We ran r2SCAN on Sc2NiPtSb2 (P-4m2) and found that its isotropically averaged linear thermal expansion coefficient (TEC) at room temperature is 9.309 ppm/K, its macroscopic Grüneisen parameter at room temperature is 1.696, its molar heat capacity at constant pressure and 300 K is 142.74 J/(mol K) and its entropy at 298.15 K is 195.30 J/(mol K). When Fe2GaC (P-6m2) is calculated with PBEsol+DMFT, the Sommerfeld coefficient γ is 30.372 mJ/(mol K²). When MgO (P63/mmc) is calculated with r2SCAN, the vibrational contribution to the entropy at 50 K is 0.2 J/(mol K), the vibrational contribution to the entropy at 100 K is 2.8 J/(mol K), the vibrational contribution to the entropy at 200 K is 14.6 J/(mol K), the vibrational contribution to the entropy at 298 K is 27.4 J/(mol K), the vibrational contribution to the entropy at 600 K is 56.8 J/(mol K) and the vibrational contribution to the entropy at 1000 K is 81.0 J/(mol K). Experiment gives MgO (periclase) a standard entropy of 6.44 cal/(mol K) (single crystal, 298.15 K, macrocrystal). We ran r2SCAN on AlMn4SiC2 (P-6m2, no. 187) and found that its hull distance is 78 meV atom⁻¹, its cohesive energy (E_coh) is 4.71 eV per atom, its DOS at the Fermi level is 0.40 per eV per atom, its γ_band is 7.44 mJ/(mol K²) and its ρ is 5.72 g/cm3. We ran r2SCAN on Al4AgRhY2 (Amm2, no. 38) and found that its hull distance is 56 meV atom⁻¹, its cohesive energy (E_coh) is 4.52 eV per atom, its DOS at the Fermi level is 0.41 per eV per atom, its γ_band is 7.76 mJ/(mol K²) and its ρ is 5.36 g/cm3. When NiPtIr2 (P4/mmm, no. 123) is calculated with PBEsol+DMFT, the Sommerfeld coefficient γ is 12.576 mJ/(mol K²). We ran PBEsol+DMFT on Ga4Re3MnSi4 (I4mm, no. 107) (-1.5% uniaxial strain along [110]) and found that its Sommerfeld coefficient γ is 1.48 mJ/(mol K²). We ran r2SCAN, harmonic, at constant volume on SnCu5 (F-43m, no. 216) and found that its r2SCAN harmonic phonon heat capacity at 298 K is 142.8 J/(mol K). We ran PBEsol+DMFT on AgNiPd6 (P4/mmm, no. 123) (+1% uniaxial strain along [001]) and found that its Sommerfeld coefficient γ is 25.848 mJ/(mol K²). When Pd2Sc5 (Ibam, no. 72) is calculated with r2SCAN, the hull distance is 53 meV atom⁻¹, the cohesive energy (E_coh) is 4.56 eV per atom, the DOS at the Fermi level is 0.97 per eV per atom, the γ_band is 15.96 mJ/(mol K²) and the ρ is 4.96 g/cm3. We ran PBEsol+DMFT on In4Co6SnAu (P3m1, no. 156) and found that its Sommerfeld coefficient γ is 38.99 mJ/(mol K²). We ran r2SCAN on Al2Au4ScY (R-3m, no. 166) and found that its hull distance is 71 meV atom⁻¹, its cohesive energy (E_coh) is 4.38 eV per atom, its DOS at the Fermi level is 0.37 per eV per atom, its γ_band is 7.04 mJ/(mol K²), its ρ is 10.78 g/cm3 and its SOC-corrected formation energy is -0.771 eV per atom. When glassy Ta2O5-Bi2O3-HfO2-TiO2 (molar ratio 35.1:14.2:26.9:23.9) is calculated with r2SCAN+rVV10 (remark: a learned potential made the glass), the S_vib(300 K) is 2.57 k_B per atom and the zero-point vibrational energy (ZPVE) is 67.9 meV atom⁻¹. When Cu4LaSrSi4 (Cmmm, no. 65) is calculated with PBEsol, the isotropically averaged linear thermal expansion coefficient (TEC) at room temperature is 12.00 ppm/K, the macroscopic Grüneisen parameter at room temperature is 1.666, the molar heat capacity at constant pressure and 300 K is 235.4 J/(mol K) and the entropy at 298.15 K is 301.7 J/(mol K). We ran PBEsol+DMFT on a (110)-oriented AlFe2Si surface (P4/mmm, no. 123) (3.9 Å film) and found that its Sommerfeld coefficient γ is 62.08 mJ/(mol K²). We ran r2SCAN on Pt2RhSn (P4/mmm) and found that its hull distance is 0.0 meV atom⁻¹, its cohesive energy (E_coh) is 5.40 eV per atom, its DOS at the Fermi level is 0.65 per eV per atom, its γ_band is 6.12 mJ/(mol K²), its ρ is 16.03 g/cm3 and its SOC-corrected formation energy is -0.362 eV per atom. When PtSc2Si3 (Fmmm, no. 69) is calculated with r2SCAN, the hull distance is 21 meV atom⁻¹, the cohesive energy (E_coh) is 5.54 eV per atom, the DOS at the Fermi level is 0.47 per eV per atom, the γ_band is 6.60 mJ/(mol K²), the ρ is 5.89 g/cm3 and the SOC-corrected formation energy is -0.916 eV per atom. We ran PBEsol+DMFT on cubic perovskite NbSrO3 (Pm-3m, no. 221) (at 15 GPa) and found that its Sommerfeld coefficient γ is 3.570 mJ/(mol K²). When GaBa2LiS4 (P2_1/m, no. 11) is calculated with r2SCAN+rVV10, the isochoric heat capacity CV at T = 50 K is 60.8 J/(mol K), the isochoric heat capacity CV at T = 100 K is 116.8 J/(mol K), the isochoric heat capacity CV at T = 200 K is 166.4 J/(mol K), the isochoric heat capacity CV at T = 298 K is 182.4 J/(mol K), the isochoric heat capacity CV at T = 600 K is 195.2 J/(mol K) and the isochoric heat capacity CV at T = 1000 K is 197.6 J/(mol K). We ran r2SCAN on Ni3Gd2Si5 (Ibam, no. 72) and found that its hull distance is 0.0 meV atom⁻¹, its cohesive energy (E_coh) is 5.32 eV per atom, its DOS at the Fermi level is 0.25 per eV per atom, its γ_band is 5.8 mJ/(mol K²) and its ρ is 6.96 g/cm3. We ran PBEsol+DMFT on Co2Ni3Ru (P3m1, no. 156) and found that its Sommerfeld coefficient γ is 60.18 mJ/(mol K²). When GaAlVF6 (P312) is calculated with r2SCAN+U, the vibrational contribution to the entropy at 50 K is 30.6 J/(mol K), the vibrational contribution to the entropy at 100 K is 75.6 J/(mol K), the vibrational contribution to the entropy at 200 K is 159.3 J/(mol K), the vibrational contribution to the entropy at 298 K is 226.8 J/(mol K), the vibrational contribution to the entropy at 600 K is 367.2 J/(mol K) and the vibrational contribution to the entropy at 1000 K is 478.8 J/(mol K). When rock salt cobalt mononitride (CoN) is calculated with PBEsol+DMFT, the Sommerfeld coefficient γ is 9.008 mJ/(mol K²). We ran r2SCAN on NiSmGe2 (Cmcm, no. 63) and found that its hull distance is 0.0 meV atom⁻¹, its DOS at the Fermi level is 0.41 per eV per atom, its γ_band is 3.84 mJ/(mol K²) and its ρ is 8.13 g/cm3.